SevenNet-0 (machine-learned potential) gives Sr$_{2}$B$_{2}$SiO$_{7}$ [P$\bar{4}$2$_{1}$m] an enthalpy of formation of -2.8 eV per atom.
r2SCAN gives V$_{6}$AuSb [Pm$\bar{3}$] an enthalpy of formation of -0.2 eV per atom.
r2SCAN+D4 gives Ga2TeSe4 [C2/m] an enthalpy of formation of -0.5 eV per atom.
r2SCAN+rVV10 gives TlMnGeSe$_{3}$ [P2$_{1}$/m] an enthalpy of formation of -0.5 eV per atom.